{"formula": "Rb2Li2ThSe4", "sg": "C2/m, No. 12", "xc": "r2SCAN+rVV10", "unit-cell volume [Å³]": 506.5, "number of formula units Z": 2, "volume per atom [Å³]": 28.14}
{"formula": "strontium bromoiodide", "sg": "Pnma, No. 62", "xc": "r2SCAN+rVV10", "unit cell volume [Å³]": 453.7, "number of atoms in the cell": 12}
{"formula": "barium fluosilicate", "sg": "Fm-3m, No. 225", "xc": "r2SCAN", "unit cell volume [Å³]": 628.8, "number of atoms in the cell": 32}
{"formula": "LaLu3O4Cl4", "sg": "I4mm", "xc": "PBE", "remark": "doubtful", "unit cell volume (24 atoms) [Å³]": 466.5, "volume per atom [Å³]": 19.44}
{"formula": "ZnSnN2", "sg": "Cm", "xc": "LDA", "unit cell volume (8 atoms) [Å³]": 105.3}
{"formula": "RuIrPtCu", "sg": "P3m1, No. 156", "xc": "optB86b-vdW", "unit cell volume (4 atoms) [Å³]": 55.92, "volume per atom [Å³]": 13.98}
{"formula": "zinc zirconate", "sg": "C2/m, No. 12", "xc": "r2SCAN+D3(BJ)", "conventional cell volume [Å³]": 264.0, "number of formula units Z": 4}
{"formula": "Sr2Ga2B2O5(BO3)2", "sg": "C2", "xc": "r2SCAN", "unit cell volume (38 atoms) [Å³]": 408.1, "volume per atom [Å³]": 10.74}
{"formula": "zinc fluorozirconate", "sg": "R-3, No. 148", "xc": "PBEsol", "volume of the unit cell (hexagonal axes, Z = 3) [Å³]": 384.6}
{"formula": "ordered Ba0.5Sr0.5Te", "sg": "R3m, No. 160", "xc": "r2SCAN", "unit cell volume (hexagonal axes, 12 atoms) [Å³]": 490.8}
{"formula": "BaCdAs", "sg": "C2/m, No. 12", "xc": "r2SCAN", "unit cell volume (12 atoms) [Å³]": 377.4}
{"formula": "ordered Mg0.5Zn0.5Pt", "sg": "P4/mmm, No. 123", "xc": "r2SCAN", "unit-cell volume (4 atoms) [Å³]": 59.20}
{"formula": "CuPd2Al4", "sg": "Cmmm, No. 65", "xc": "rev-vdW-DF2", "unit cell volume (Z = 2) [Å³]": 213.1, "volume per atom [Å³]": 15.22}
{"formula": "HfSn2O4", "sg": "P42/mbc", "xc": "r2SCAN+rVV10", "volume of the unit cell [Å³]": 473.2, "number of atoms in the cell": 28}
{"formula": "Ag3Al", "sg": "Pmmn, No. 59", "xc": "r2SCAN", "conventional cell volume (Z = 2) [Å³]": 133.0}
{"formula": "Ag3NbTe4", "sg": "P-43m", "xc": "r2SCAN+rVV10", "cell volume V (Z = 1) [Å³]": 255.1}
{"formula": "EuOBr", "sg": "P4/nmm", "xc": "r2SCAN+D3(BJ)", "cell volume V [Å³]": 123.2, "number of atoms in the cell": 6, "volume per atom [Å³]": 20.54}
{"formula": "LiLaSn", "sg": "P63/mmc", "xc": "r2SCAN", "unit cell volume [Å³]": 324.0, "number of formula units Z": 4}
{"formula": "defect stannite ZnIn2Se4", "sg": "I-42m", "xc": "PBEsol+D3", "unit cell volume [Å³]": 357.5, "number of formula units Z": 2}
{"formula": "K2GeI4", "sg": "Fmmm, No. 69", "xc": "PBEsol", "remark": "doubtful: it relaxed to a cell whose proportions differ from the given one's by over 8%", "cell volume V [Å³]": 1171, "number of formula units Z": 4}
{"formula": "LiLu2NS2", "sg": "P-3m1, No. 164", "xc": "r2SCAN", "cell volume [Å³]": 100.7, "number of atoms in the cell": 6}
{"formula": "MgCdAgInS4", "sg": "Cm, No. 8", "xc": "HSE06", "cell volume (16 atoms) [Å³]": 390.5}
{"formula": "Ta4RhAu3", "sg": "I4/mmm, No. 139", "xc": "HSE06", "cell volume (Z = 2) [Å³]": 267.1}
{"formula": "L12 MgAl3", "xc": "r2SCAN", "unit-cell volume [Å³]": 69.08, "number of formula units Z": 1}
{"formula": "Ti4Cd3", "sg": "P6/mmm, No. 191", "xc": "HSE06", "remark": "doubtful", "unit cell volume (7 atoms) [Å³]": 129.8, "volume per atom [Å³]": 18.55}
{"formula": "Sr4AuIn3", "sg": "Pmm2", "xc": "HSE12", "unit cell volume [Å³]": 277.1, "number of atoms in the cell": 8}
{"formula": "Y3IrCuNiAl3", "sg": "P-62m, No. 189", "xc": "SevenNet-0 (machine-learned potential)", "volume of the unit cell [Å³]": 343.6, "number of atoms in the cell": 18, "volume per atom [Å³]": 19.09}
{"formula": "TbNi2Sb2", "sg": "P4/nmm, No. 129", "xc": "PBE", "cell volume V (Z = 2) [Å³]": 195.0}
{"formula": "LaY3Co2", "sg": "C2/m, No. 12", "xc": "r2SCAN", "unit cell volume [Å³]": 636.0, "number of formula units Z": 4}
{"formula": "Bi2Sn2Te2S3", "sg": "P-3m1, No. 164", "xc": "r2SCAN+rVV10", "volume of the conventional unit cell [Å³]": 256.0, "number of atoms in the cell": 9}
{"formula": "Mn3Fe2Ge3", "sg": "P63/mcm, No. 193", "xc": "PBEsol", "unit cell volume (Z = 2) [Å³]": 202.8}
{"formula": "marcasite-type osmium diphosphide", "xc": "HSE06+D3", "volume of the conventional unit cell (6 atoms) [Å³]": 84.60, "volume per atom [Å³]": 14.10}